Simulation summary

We ran r2SCAN+rVV10 on NpCrRb2S4 (space group P2/m, no. 10) and found that its nearest neighbours (Cr–S) is 2.53 Å, its nearest neighbours (Np–S) is 2.75 Å and its nearest neighbours (Rb–S) is 3.20 Å.
When Pt2Tl2O7 (space group Fd-3m, no. 227) is calculated with r2SCAN meta-GGA, the nearest neighbours (Pt–O) is 2.00 Å and the nearest neighbours (Tl–O) is 2.21 Å.
We ran r2SCAN meta-GGA on Na2AlCO7P (space group P21/m, no. 11) and found that its nearest neighbours (C–O) is 1.24 Å, its nearest neighbours (P–O) is 1.53 Å, its nearest neighbours (Al–O) is 1.85 Å and its nearest neighbours (Na–O) is 2.23 Å.
When Fe6ZnAl (space group Amm2) is calculated with r2SCAN meta-GGA, the nearest neighbours (Fe–Fe) is 2.47 Å, the nearest neighbours (Fe–Al) is 2.50 Å and the nearest neighbours (Fe–Zn) is 2.50 Å.
When AmTl9Se6 (space group I4/m, no. 87) is calculated with r2SCAN+rVV10, the nearest neighbours (Am–Se) is 2.89 Å and the nearest neighbours (Tl–Se) is 3.01 Å.
When Cu5PtPd6 (space group Cmmm, no. 65) is calculated with r2SCAN meta-GGA, the nearest neighbours (Pd–Cu) is 2.60 Å and the nearest neighbours (Pd–Pt) is 2.70 Å.
We ran r2SCAN+rVV10 on H5As3O10 (space group P-1) and found that its nearest neighbours (H–O) is 0.98 Å and its nearest neighbours (As–O) is 1.68 Å.
When MnMg3O4 (space group I4/mmm, no. 139) is calculated with r2SCAN+U, the nearest neighbours (Mg–O) is 2.06 Å and the nearest neighbours (Mn–O) is 2.14 Å.
We ran r2SCAN+rVV10 on PbCa3Te4 (space group Cmmm, no. 65) and found that its nearest neighbours (Ca–Te) is 3.16 Å and its nearest neighbours (Pb–Te) is 3.23 Å.
When SnCo4U (space group F-43m, no. 216) is calculated with r2SCAN meta-GGA, the nearest neighbours (Co–Co) is 2.48 Å, the nearest neighbours (Co–Sn) is 2.92 Å and the nearest neighbours (U–Co) is 2.92 Å.
We ran r2SCAN+rVV10 on GdTlSiS4 (space group P21, no. 4) and found that its nearest neighbours (Si–S) is 2.10 Å, its nearest neighbours (Gd–S) is 2.79 Å and its nearest neighbours (Tl–S) is 3.19 Å.
When Ta3CSb (space group Cmcm) is calculated with r2SCAN meta-GGA, the nearest neighbours (Ta–C) is 2.12 Å and the nearest neighbours (Ta–Sb) is 2.86 Å.
When Cr2MnCsO8 (space group P-1, no. 2) is calculated with r2SCAN+U, the nearest neighbours (Cr–O) is 1.60 Å, the nearest neighbours (Mn–O) is 1.90 Å and the nearest neighbours (Cs–O) is 3.14 Å.
When Pd5Sr4P5 (space group Cmcm, no. 63) is calculated with r2SCAN meta-GGA, the nearest neighbours (P–P) is 2.27 Å, the nearest neighbours (Pd–P) is 2.39 Å, the nearest neighbours (Sr–Pd) is 3.17 Å and the nearest neighbours (Sr–P) is 3.20 Å.
We ran r2SCAN meta-GGA on La2Ba2Si4O13 (space group P-1, no. 2) and found that its nearest neighbours (Si–O) is 1.60 Å, its nearest neighbours (La–O) is 2.38 Å and its nearest neighbours (Ba–O) is 2.71 Å.
We ran r2SCAN meta-GGA on Pt12FeY3 (space group P4/mmm, no. 123) and found that its nearest neighbours (Fe–Pt) is 2.72 Å, its nearest neighbours (Pt–Pt) is 2.72 Å and its nearest neighbours (Y–Pt) is 2.87 Å.
When Pd3BaSb (space group Imma, no. 74) is calculated with r2SCAN meta-GGA, the nearest neighbours (Pd–Sb) is 2.62 Å and the nearest neighbours (Ba–Pd) is 3.26 Å.
We ran r2SCAN meta-GGA on AlTa7N8 (space group Fm-3m) and found that its nearest neighbours (Al–N) is 1.99 Å and its nearest neighbours (Ta–N) is 2.18 Å.
When Ra2Cu2CmNbO8 (space group P4/mmm) is calculated with r2SCAN+U, the nearest neighbours (Nb–O) is 1.96 Å, the nearest neighbours (Cu–O) is 2.00 Å, the nearest neighbours (Cm–O) is 2.49 Å and the nearest neighbours (Ra–O) is 2.85 Å.
When Tl4SIF (space group P21/m, no. 11) is calculated with r2SCAN+rVV10, the nearest neighbours (Tl–F) is 2.45 Å, the nearest neighbours (Tl–S) is 2.79 Å and the nearest neighbours (Tl–I) is 3.42 Å.
We ran r2SCAN+U on PuSr3O6 (space group R-3, no. 148) and found that its nearest neighbours (Pu–O) is 2.07 Å and its nearest neighbours (Sr–O) is 2.46 Å.
When V2NaCsO6 (space group C2/c, no. 15) is calculated with r2SCAN meta-GGA, the nearest neighbours (V–O) is 1.64 Å, the nearest neighbours (Na–O) is 2.24 Å and the nearest neighbours (Cs–O) is 3.02 Å.
We ran r2SCAN+rVV10 on CuBiRbBr6 (space group P1, no. 1) and found that its nearest neighbours (Cu–Br) is 2.43 Å, its nearest neighbours (Bi–Br) is 2.74 Å and its nearest neighbours (Rb–Br) is 3.36 Å.
We ran r2SCAN meta-GGA on Pt2Ca3As3 (space group Cmcm, no. 63) and found that its nearest neighbours (Pt–As) is 2.46 Å, its nearest neighbours (Ca–Pt) is 3.02 Å and its nearest neighbours (Ca–As) is 3.04 Å.
We ran r2SCAN meta-GGA on ZnIrCaSi2 (space group I-4m2, no. 119) and found that its nearest neighbours (Si–Si) is 2.40 Å, its nearest neighbours (Ir–Si) is 2.44 Å, its nearest neighbours (Zn–Si) is 2.44 Å and its nearest neighbours (Ca–Si) is 3.11 Å.
When Ta3Mo5 (space group P2/m) is calculated with r2SCAN meta-GGA, the nearest neighbours (Mo–Mo) is 2.70 Å and the nearest neighbours (Ta–Mo) is 2.75 Å.
We ran r2SCAN meta-GGA on Ag3ScY4 (space group Pmmm, no. 47) and found that its nearest neighbours (Y–Ag) is 3.09 Å and its nearest neighbours (Y–Sc) is 3.17 Å.
When GaPdLaCa (space group F-43m, no. 216) is calculated with r2SCAN meta-GGA, the nearest neighbours (Ca–Ga) is 3.17 Å, the nearest neighbours (Ca–Pd) is 3.17 Å and the nearest neighbours (La–Pd) is 3.17 Å.
When V6ZrP4 (space group P-6m2, no. 187) is calculated with r2SCAN meta-GGA, the nearest neighbours (V–P) is 2.33 Å and the nearest neighbours (Zr–P) is 2.81 Å.
We ran r2SCAN meta-GGA on InAg2Y3 (space group P4/mmm, no. 123) and found that its nearest neighbours (Y–Ag) is 3.13 Å and its nearest neighbours (Y–In) is 3.25 Å.
When CoCr2Ti3P6O24 (space group P1, no. 1) is calculated with r2SCAN+U, the nearest neighbours (P–O) is 1.48 Å, the nearest neighbours (Ti–O) is 1.86 Å, the nearest neighbours (Co–O) is 1.99 Å and the nearest neighbours (Cr–O) is 2.08 Å.
When K3RhO3 (space group P-1) is calculated with r2SCAN meta-GGA, the nearest neighbours (Rh–O) is 1.83 Å and the nearest neighbours (K–O) is 2.62 Å.